| Compound | Symmetry | Case | Theory | Remark | net magnetization [μB per atom] | expt. |
|---|---|---|---|---|---|---|
| triclinic USe2Br2 | P-1 | - | r2SCAN+rVV10 | - | 0.0 | - |
| tetragonal lithium orthovanadate (Li3VO4) | I-42m | - | PBEsol | - | 0.0 | - |
| orthorhombic intermetallic NbFeNi | Imma | - | r2SCAN | - | 0.0 | - |
| monoclinic iron osmium arsenide (FeOsAs4) | P2/m | - | r2SCAN | - | 0.0 | - |
| rhombohedral gadolinium manganese vanadium oxide (GdMn3V4O12) | R-3 | - | r2SCAN+U | - | 1.4 | - |
| rhombohedral Tl3GeTe3 | R-3 | - | optB88-vdW | - | 0.0 | - |
| V2NH | R-3m | - | r2SCAN | - | 0.0 | - |
| HoSb2O4Cl | P4/mmm | - | r2SCAN+SOC | - | 0.5 | - |
| orthorhombic lanthanum manganese nitride (La2MnN3) | Immm | - | r2SCAN | - | 0.0 | - |
| orthorhombic MgSnSiO5 | Pnnm | - | r2SCAN+rVV10 | - | 0.0 | - |
| monoclinic cesium lanthanum fluoride (Cs3LaF7) | Cm | - | r2SCAN | - | 0.1 | - |
| monoclinic potassium cobalt selenide (KCo2Se3) | P2_1/m | - | r2SCAN | - | 0.0 | - |
| Zr2Co2In | P4/mbm | - | r2SCAN | - | 0.0 | - |
| orthorhombic intermetallic Fe3Pt | Pmmm | - | r2SCAN | - | 2.3 | Fe3Pt (Cu3Au type, Pm-3m): saturation moment per atom = 2.24 μB (0 K, ordered state) |
| cubic potassium tungsten oxide (KWO3) | Pm-3m | - | r2SCAN+rVV10 | - | 0.0 | - |
| La5Si3O13 | P63/m | - | r2SCAN | - | 0.0 | - |
| rhombohedral calcium cerium plutonium nitride (Ca4Ce3PuN8) | R-3m | - | r2SCAN | - | 0.2 | - |
| rhombohedral rubidium barium zinc fluoride (Rb2BaZn3F12) | R-3m | - | r2SCAN | - | 0.1 | - |
| monoclinic Ba2CuTeO6 | C2/m | - | r2SCAN+U | - | 0.0 | - |
| orthorhombic vanadium oxydibromide (VOBr2) | Immm | - | r2SCAN+U+rVV10 | - | 0.2 | - |
| MgVB4 | P6/mmm | - | PBEsol | - | 0.0 | - |
| orthorhombic lutetium gallium hafnium oxide (LuGaHfO5) | Pnma | - | r2SCAN | - | 0.0 | - |
| orthorhombic La2MnSbO7 | Imma | - | r2SCAN+U | - | 0.4 | - |
| cubic lanthanum actinium aluminum oxide (LaAcAl2O6) | Fm-3m | - | HSE06 | - | 0.0 | - |
| trigonal calcium magnesium nickel arsenide (Ca3Mg2Ni2As4) | P-3m1 | - | r2SCAN | - | 0.1 | - |
| tetragonal intermetallic RuRh3Pt12 | P4/mmm | - | r2SCAN | - | 0.0 | - |
| tetragonal intermetallic Fe7Sn | I4/mmm | - | HSE03 | - | 2.4 | - |
| monoclinic GdCd4O(BO3)3 | Cm | - | B3LYP | in its own antiferromagnetic order | 0.0 | - |
| SnMn2S6 | P-3m1 | on the lattice of TiMn2S6 | r2SCAN+rVV10 | - | 0.7 | - |
| BaZr4NbRu2Bi | P4/nmm | - | r2SCAN | - | 0.0 | - |
| orthorhombic magnesium germanium nitride | - | - | r2SCAN+rVV10 | - | 0.0 | - |
| orthorhombic intermetallic MgFeCo | Imma | - | r2SCAN | - | 1.4 | - |